DFT results

When Pb2CoZnO2Se2 (P3m1) is calculated with DFT-HSE06 (remark: not the ground state), the conventional cell volume (8 atoms) is 167.0 Å³.